| crystal | symmetry | functional | result |
|---|---|---|---|
| tetragonal Cr2NiIr5 | I4/mmm, tetragonal | DFT-PBEsol | conventional cell volume (16 atoms) 209.6 Å³ |
| rhombohedral MgIn7Nb8F48 | R-3, rhombohedral | DFT-PBEsol | conventional cell volume (hexagonal axes, 192 atoms) 3999 Å³; volume per atom 20.83 Å³ |
| SrSnCuSe3 | P21/m | PET-OMat-S (machine-learned potential) | conventional cell volume (12 atoms) 313.8 Å³; volume per atom 26.15 Å³ |
| orthorhombic silica (SiO2) | Ima2, orthorhombic | DFT-PBE | conventional cell volume 426.6 Å³; number of atoms in the cell 24 |
| 2H delafossite copper gallium oxide | - | PET-OMAD-S (machine-learned potential) | conventional cell volume (8 atoms) 87.29 Å³; volume per atom 10.91 Å³ |
| monoclinic Hf2TiSnTe8 | P2/m, monoclinic | rev-vdW-DF2 | conventional cell volume 361.2 Å³; number of atoms in the cell 12 |
| orthorhombic YSc4Zr | Amm2, orthorhombic | DFT (r2SCAN) | conventional cell volume (12 atoms) 309.6 Å³; volume per atom 25.80 Å³ |
| tetragonal ZrVSn | P4/nmm, tetragonal | hybrid DFT (HSE06) | conventional cell volume (6 atoms) 115.6 Å³ |
| rhombohedral AuPd2Sn2Sb | R-3m, rhombohedral | DFT (r2SCAN) | conventional cell volume (hexagonal axes, 18 atoms) 392.7 Å³ |
| cubic Rb2KIrO6 | Fm-3m, cubic | DFT (r2SCAN) | conventional cell volume 691.2 Å³; number of formula units Z 4 |
| rhombohedral GdBiSe3 | R3m, rhombohedral | r2SCAN+rVV10 | conventional cell volume (hexagonal axes) 435.0 Å³; number of formula units Z 3 |
| monoclinic LaTaOF6 | P2_1, monoclinic | DFT (r2SCAN) | conventional cell volume 297.9 Å³; number of formula units Z 2 |